* LiBeAs (#129): AFQMC on cohesion (with the RPA's size correction) auxiliary-field QMC cohesive energy E_coh 3.28 eV per atom, correlation share of E_coh 38 %
* beryllium silicon nitride (BeSiN₂) (#26): AFQMC on cohesion (with the RPA's size correction) auxiliary-field QMC cohesive energy E_coh 5.91 eV per atom, correlation share of E_coh 33 %
* Rb₂LiAlH₆ (#164): AFQMC on cohesion (with the RPA's size correction) auxiliary-field QMC cohesive energy E_coh 2.45 eV per atom, correlation share of E_coh 28 %
* BeB₂C₂ (#9): AFQMC on cohesion (with the RPA's size correction) auxiliary-field QMC cohesive energy E_coh 6.24 eV per atom, correlation share of E_coh 25 %
* KTlO2 (R-3m): AFQMC on cohesion (with the RPA's size correction) auxiliary-field QMC cohesive energy E_coh 3.38 eV per atom, correlation share of E_coh 60 %